DFT results

When Ti5PbC4 (titanium lead carbide) (space group P63/mmc, No. 194) is calculated with r2SCAN, the bulk modulus is 187 GPa.
We ran MACE-MPA-0 (machine-learned potential) on Ir4Cu intermetallic (space group I4/m, No. 87) and found that its bulk modulus is 342 GPa.